crystal & space group & functional & in-plane electron effective mass [m₀] & conduction-band density-of-states effective mass [m₀] & effective conduction band density of states (300 K) [per cm³] & ΔE to next CB [eV] & hole effective mass [m₀] & hole effective mass parallel to the layers [m₀] \\
\hline
InSb2S4Cl & C2/m & r²SCAN+rVV10 & 0.34 & 1.0 & 2.5e+19 & 0.03 & 1.3 & 0.97 \\